crystal, symmetry, system, functional, remark, result, observed
YSc2Mg, P4mm, -, DFT (r2SCAN), -, energy above the hull (EAH) 54 meV/atom; cohesive energy 3.47 eV/atom; total DOS at the Fermi energy 0.91 per eV per atom; unenhanced Sommerfeld coefficient γ 8.56 mJ/(mol K²); ρ 3.19 g/cc, -
Zr₂Nb₂CO₃, "Cmmm, #65", same cell size and shape as Zr₂Nb₂CN₃, PBEsol+DMFT, -, Sommerfeld coefficient γ 9.280 mJ/(mol K²), -
Ca2Co2SiN, Immm, "-1.5% biaxial strain in the (010) plane, other dimensions held", PBEsol+DMFT, -, Sommerfeld coefficient γ 10.872 mJ/(mol K²), -
sodium iridium selenide (NaIrSe₂), "P-3m1, #164", temperature: 300, "PET-OMat, anharmonic (SCPH), at 300 K, on a structure that the potential relaxed and DFT didn't", -, "volume at room temperature from SCPH with a machine-learned potential 21.49 Å^3/atom; S_vib (300 K, SCPH, MLIP) 136.8 J/(mol K)", -
La2ScAu3Al4, P-4m2, -, DFT (r2SCAN), -, energy above the hull (EAH) 67 meV/atom; cohesive energy 4.38 eV/atom; total DOS at the Fermi energy 0.65 per eV per atom; unenhanced Sommerfeld coefficient γ 15.3 mJ/(mol K²); ρ 7.83 g/cc; formation energy with SOC -0.760 eV/atom, -
"glassy tungsten-palladium-nitrogen (56 at.% W, 5 at.% Pd and 39 at.% N)", -, -, DFT (r2SCAN), a learned potential made the glass, vibrational entropy at room temperature 3.15 k_B per atom; E_ZPE 55.5 meV/atom, -
Ru-Co-Ni compound Ru₃CoNi₂, "Cm, #8", -, PBEsol+DMFT, -, Sommerfeld coefficient γ 21.726 mJ/(mol K²), -
ScNi4Au, F-43m, -, PBEsol+DMFT, -, Sommerfeld coefficient γ 25.170 mJ/(mol K²), -
CaMn(SeO₄)₂, "I-4m2, #119", -, r2SCAN+U, -, 50 K vibrational entropy 22 J/(mol K); 100 K vibrational entropy 76 J/(mol K); 200 K vibrational entropy 176 J/(mol K); 298 K vibrational entropy 258 J/(mol K); 600 K vibrational entropy 432 J/(mol K); 1000 K vibrational entropy 576 J/(mol K), -
CaO, P63/mmc, -, PET-OMAD-S (machine-learned potential), -, softest optical mode frequency at q = 0 (negative if unstable) 199.4 cm^-1; mean linear thermal expansivity at room temperature 9.353 10⁻⁶/K; basal-plane linear expansion coefficient α⊥ at room temperature 7.561 10⁻⁶/K; linear expansion coefficient α∥c at room temperature 12.94 10⁻⁶/K; thermodynamic Grüneisen parameter γth at room temperature 1.191; isobaric heat capacity Cp at room temperature 42.18 J/(mol K), "CaO (Fm-3m): linear thermal expansion coefficient 13.8 10⁻⁶/K (273 to 1973 K), linear thermal expansion coefficient 13 10⁻⁶/K (ceramic, 298 to 673 K, 96.3% dense), Grüneisen parameter 1.31; CaO (NaCl type, Fm-3m): linear thermal expansion coefficient 13.6 10⁻⁶/K (mean coefficient on heating, labelled alpha-1000); CaO (lime, Fm-3m): heat capacity 42.8 J/(mol K) (298 K)"
calcium bismuth copper sulfide (CaBiCuS₃), "P2₁/m, #11", -, DFT (r2SCAN), -, isochoric molar heat capacity at 50 K 49.8 J/(mol K); isochoric molar heat capacity at 100 K 99.0 J/(mol K); isochoric molar heat capacity at 200 K 132.6 J/(mol K); isochoric molar heat capacity at 298 K 141.6 J/(mol K); isochoric molar heat capacity at 600 K 147.6 J/(mol K); isochoric molar heat capacity at 1000 K 148.8 J/(mol K), -
Mg2Cu3, Cmce, -, DFT (r2SCAN), -, energy above the hull (EAH) 80 meV/atom; cohesive energy 3.06 eV/atom; total DOS at the Fermi energy 0.36 per eV per atom; unenhanced Sommerfeld coefficient γ 4.20 mJ/(mol K²); ρ 5.12 g/cc, -